First-principles data

formula & space group & theory & result \\
\hline
Al$_7$Be & Fm$\bar{3}$m & r2SCAN meta-GGA & conventional cell volume (Z = 4) 483.8 Å³; volume per atom 15.12 Å³ \\
vacancy-ordered double perovskite cesium hexachlorostannate(IV) & - & MACE-MPA-0+D3(BJ) (machine-learned potential) & unit cell volume (36 atoms) 1124 Å³ \\
CGaMnZr & P$\bar{6}$m2 & PET-OMat-S (machine-learned potential) & volume of the conventional unit cell 111.8 Å³; number of formula units Z 2 \\
AlMo$_8$NiTi$_2$ & P$\bar{1}$ & HSE06 hybrid DFT & unit cell volume (12 atoms) 181.0 Å³; volume per atom 15.09 Å³ \\
O$_8$Pb$_2$SiSn & C2/m & DFT (PBEsol) & volume of the conventional unit cell 285.9 Å³; number of formula units Z 2 \\
Cu$_4$Mg$_3$Zr & R$\bar{3}$m & r2SCAN meta-GGA & volume of the unit cell (hexagonal axes, 24 atoms) 378.0 Å³ \\
yttrium(III) oxide & P6$_1$22 & r2SCAN meta-GGA & conventional cell volume (30 atoms) 613.8 Å³; volume per atom 20.46 Å³ \\
Au4AlSn5 & P3m1 & r2SCAN meta-GGA & unit cell volume 232.6 Å³; number of atoms in the cell 10 \\
Ni3Sn-type lanthanum trialuminide & P6$_3$/mmc & PBE0 & unit cell volume (Z = 2) 177.8 Å³; volume per atom 22.22 Å³ \\
Ir$_3$V & P6$_3$/mmc & DFT-LDA & cell volume V (8 atoms) 107.9 Å³ \\
AlGaP$_2$ & P3m1 & GFN1-xTB (tight binding) & cell volume 87.72 Å³; number of atoms in the cell 4; volume per atom 21.93 Å³ \\
C$_{15}$H$_{15}$ClF$_3$NO$_3$S & P$\bar{1}$ & r2SCAN+rVV10 & unit cell volume 810.4 Å³; number of formula units Z 2; volume per atom 10.39 Å³ \\